Formula  Symmetry  Method  Result
IrScAs  No. 189  r2SCAN meta-GGA  C$_{11}$ 307 GPa; C$_{12}$ 121 GPa; C$_{13}$ 114 GPa; C$_{33}$ 275 GPa; C$_{44}$ 59.4 GPa
CaMn23F48  P1  r²SCAN+U  G 25 GPa; modulus of elasticity 67 GPa